Calculated properties

When MgCdMnCl6 (P42nm) is calculated with r²SCAN+U, the average on-site plus induced spin moment μs per Mn is 5 μ_B.
When MoSiP3O11 (R-3c) is calculated with r²SCAN+U, the average on-site plus induced spin moment μs per Mo is 3 μ_B.
We ran DFT-r2SCAN on VTeSe (C2/m) and found that its average on-site plus induced spin moment μs per V is 1.35 μ_B.
When C8H22MnSi2 (P-1) is calculated with DFT-r2SCAN, the average on-site plus induced spin moment μs per Mn is 4.77 μ_B.
We ran DFT-r2SCAN on Co5CuO8 (R-3m) and found that its average on-site plus induced spin moment μs per Cu is 1.65 μ_B.
We ran r²SCAN+U on FeBaSi4O10 (P4/nmm) and found that its average on-site plus induced spin moment μs per Fe is 4 μ_B.
When ZnAuNi6N2 (Fm-3m) is calculated with DFT-r2SCAN, the average on-site plus induced spin moment μs per Ni is 0.06 μ_B.
When Co2CuCl6 (C2/c) is calculated with r²SCAN+U+rVV10, the average on-site plus induced spin moment μs per Cu is 1 μ_B and the average on-site plus induced spin moment μs per Co is 3 μ_B.
We ran r²SCAN+U on FeSiP3O11 (R-3c) and found that its average on-site plus induced spin moment μs per Fe is 5 μ_B.
When VHgSbI6 (P312) is calculated with DFT-r2SCAN, the average on-site plus induced spin moment μs per V is 2.55 μ_B.
When CrInBaF6 (P3m1) is calculated with r²SCAN+U, the average on-site plus induced spin moment μs per Cr is 3 μ_B.
We ran DFT-r2SCAN on FeKS2 (C2/c) and found that its average on-site plus induced spin moment μs per Fe is 4.1 μ_B.
We ran DFT-r2SCAN on Cr2PdSrO8 (P-3) and found that its average on-site plus induced spin moment μs per Pd is 2 μ_B.
When Li2Fe(SO4)2 (P21/c) is calculated with r²SCAN+U, the average on-site plus induced spin moment μs per Fe is 4 μ_B.
When RuHfInO6 (P42nm) is calculated with DFT-r2SCAN, the average on-site plus induced spin moment μs per Ru is 2.92 μ_B.
We ran DFT-r2SCAN on InPdTi2 (P4/mmm) and found that its average on-site plus induced spin moment μs per Ti is 1.01 μ_B.
When MnCr2V (I4/mmm) is calculated with DFT-r2SCAN, the average on-site plus induced spin moment μs per V is 2.24 μ_B and the average on-site plus induced spin moment μs per Mn is 2.91 μ_B.
We ran r²SCAN+U on SrEu2AsCl3 (P4/mmm) and found that its average on-site plus induced spin moment μs per Eu is 6.97 μ_B.
When MoCdCsF6 (Imma) is calculated with r²SCAN+U, the average on-site plus induced spin moment μs per Mo is 3 μ_B.
When NaLiMnCl6 (P312) is calculated with r²SCAN+U, the average on-site plus induced spin moment μs per Mn is 3 μ_B.
We ran DFT-r2SCAN on HfCrSc2S6 (R3) and found that its average on-site plus induced spin moment μs per Cr is 3.97 μ_B.
When MnAsO4 (Cmmm) is calculated with r²SCAN+U, the average on-site plus induced spin moment μs per Mn is 4 μ_B.
When C10H16MnO9S (P21) is calculated with r²SCAN+rVV10, the average on-site plus induced spin moment μs per Mn is 5 μ_B.
When TcNbO4 (I41md) is calculated with DFT-r2SCAN, the average on-site plus induced spin moment μs per Tc is 1.59 μ_B.
We ran r²SCAN+U on TiFeF6 (P-1) and found that its average on-site plus induced spin moment μs per Fe is 4 μ_B.
When perovskite-type Rh3YB (Pm-3m) is calculated with DFT-r2SCAN, the average on-site plus induced spin moment μs per Rh is 0.18 μ_B.
We ran r²SCAN+U on NaZnCrCl6 (P-31c) and found that its average on-site plus induced spin moment μs per Cr is 3 μ_B.
When Ni3MnNb2 (P63/mmc) is calculated with DFT-r2SCAN, the average on-site plus induced spin moment μs per Mn is 2.57 μ_B.
We ran DFT-r2SCAN on SnPtNb6 (Pm-3) and found that its average on-site plus induced spin moment μs per Nb is 0.18 μ_B and its average on-site plus induced spin moment μs per Pt is 0.15 μ_B.
When Cu2YKO4 (P4/mmm) is calculated with DFT-r2SCAN, the average on-site plus induced spin moment μs per Cu is 0.57 μ_B.
When CuZnSe2O6 (P21/c) is calculated with r²SCAN+U, the average on-site plus induced spin moment μs per Cu is 1 μ_B.
When TiLiRb2Cl6 (C2/m) is calculated with r²SCAN+U+rVV10, the average on-site plus induced spin moment μs per Ti is 1 μ_B.